Computed values

compound & symmetry & method & result \\
\hline
Ba-Co-Al compound BaCoAl6 & P4/mmm, No. 123 & DFT (r2SCAN) & mean Bader charge (Ba) 1.03 e; mean Bader charge (Co) -2.97 e; mean Bader charge (Al) 0.32 e \\
Al3Na4Ge3O12I & P-43n, No. 218 & DFT (r2SCAN) & mean Bader charge (Na) 0.89 e; mean Bader charge (Al) 2.58 e; mean Bader charge (Ge) 2.52 e; mean Bader charge (O) -1.50 e; mean Bader charge (I) -0.83 e \\
C18H14AuCl2PSe & P-1, No. 2 & r²SCAN+rVV10 & mean Bader charge (Au) 0.54 e; mean Bader charge (C) -0.15 e; mean Bader charge (P) 2.23 e; mean Bader charge (H) 0.08 e; mean Bader charge (Se) -0.14 e; mean Bader charge (Cl) -0.52 e \\
bismuth mercury oxide Bi2HgO4 & C2/m, No. 12 & r²SCAN+rVV10 & mean Bader charge (Bi) 1.89 e; mean Bader charge (Hg) 0.94 e; mean Bader charge (O) -1.18 e \\
cesium lead mercury bromide CsPbHgBr3 & C2/m, No. 12 & r²SCAN+rVV10 & mean Bader charge (Cs) 0.84 e; mean Bader charge (Pb) 1.18 e; mean Bader charge (Hg) -0.03 e; mean Bader charge (Br) -0.66 e \\
Ti-V-Rh compound TiV2Rh & F-43m, No. 216 & DFT (r2SCAN) & mean Bader charge (Ti) 1.22 e; mean Bader charge (V) 0.45 e; mean Bader charge (Rh) -2.12 e \\
zirconium ruthenium silicide ZrRuSi & Pnma, No. 62 & DFT (r2SCAN) & mean Bader charge (Zr) 1.64 e; mean Bader charge (Ru) -1.30 e; mean Bader charge (Si) -0.34 e \\
Sr-Y-Ag compound SrY4Ag5 & P4/mmm, No. 123 & DFT (r2SCAN) & mean Bader charge (Sr) 1.26 e; mean Bader charge (Y) 1.60 e; mean Bader charge (Ag) -1.53 e \\